Q: What does r2SCAN+rVV10 give for La6As2P3Te in C2/m?
A: The La 5d partial density of states at the Fermi level per eV per La atom is 0.32, the La 4f partial density of states at the Fermi level per eV per La atom is 0.036, the As 4s partial density of states at the Fermi level per eV per As atom is 0.001, the As 4p partial density of states at the Fermi level per eV per As atom is 0.059, the P 3p partial density of states at the Fermi level per eV per P atom is 0.048 and the Te 5s partial density of states at the Fermi level per eV per Te atom is 0.001.